Simulation summary

orthorhombic cobalt monoboride (CoB) in Cmcm | LDA | unit cell volume (Z = 4): 59.40 Å³ | volume per atom: 7.425 Å³
TiCo4Ir in F-43m | r2SCAN (remark: doubtful) | unit cell volume (24 atoms): 290.7 Å³
monoclinic Ca$_{3}$Pu$_{2}$ZrN$_{6}$ in C2/m | r2SCAN | conventional cell volume: 347.3 Å³ | number of atoms in the cell: 24 | volume per atom: 14.47 Å³
trigonal B$_{3}$P$_{2}$Sb in P3m1 | PBEsol | cell volume V: 162.8 Å³ | number of formula units Z: 2
orthorhombic LaIrGa$_{3}$ in Fmm2 | PBEsol | volume of the conventional unit cell (20 atoms): 388.8 Å³ | volume per atom: 19.44 Å³
tetragonal LaPt$_{2}$Zn$_{2}$ in P4/mmm | MACE-MPA-0 (machine-learned potential) | volume of the unit cell (Z = 1): 99.70 Å³
SrBe4ZrO7 in P63mc | r2SCAN | volume of the unit cell: 244.4 Å³ | number of atoms in the cell: 26
W3O4Cl8 in P1 | r2SCAN+rVV10 | volume of the conventional unit cell (Z = 1): 331.5 Å³
rhombohedral caesium dichloroiodide (CsICl$_{2}$) in R$\bar{3}$m | r2SCAN0 | volume of the conventional unit cell (hexagonal axes): 430.2 Å³ | number of atoms in the cell: 12
monoclinic NbO(AsO$_{4}$) in C2 | r2SCAN+D4 | unit cell volume: 174.7 Å³ | number of atoms in the cell: 14
cubic Os$_{2}$WAl in Fm$\bar{3}$m | r2SCAN | conventional cell volume (Z = 4): 229.8 Å³
CoGaAl in Pnma | r2SCAN | conventional cell volume: 176.2 Å³ | number of formula units Z: 4
orthorhombic PtAu$_{4}$Cu$_{3}$ in Pmmm | r2SCAN | volume of the unit cell (8 atoms): 120.7 Å³ | volume per atom: 15.09 Å³
cubic TaFe$_{3}$ in Fm$\bar{3}$m | EAM (force field) | volume of the conventional unit cell: 193.3 Å³ | number of formula units Z: 4
rhombohedral Mn$_{2}$ZrTiO$_{6}$ in R3 | LDA | volume of the unit cell (hexagonal axes): 323.7 Å³ | number of formula units Z: 3
orthorhombic indium tantalate (InTaO$_{4}$) in Cmmm | PET-OMAD-S (machine-learned potential) | unit-cell volume (12 atoms): 148.3 Å³